First-principles data

At the r2SCAN level, a (001)-oriented surface of monoclinic intermetallic La₃NiPt in P2₁/m, #11 shows a surface energy of 0.78 J/m2. At the r2SCAN level, cubic intermetallic CaLaIr₄ in F-43m, #216 shows an interband ε2 (3 eV) of 9.6 and an interband ε2 (5 eV) of 6.8. According to r2SCAN+D3(BJ)-ATM, a (010)-oriented surface of orthorhombic YGe₂NbO₆ in Amm2, #38 (12.4 Å slab) has a surface energy of 0.71 J/m2. According to PBEsol+SOC, MnNb2O6 in C2/m has a magnetic moment of 0.56 μB/atom.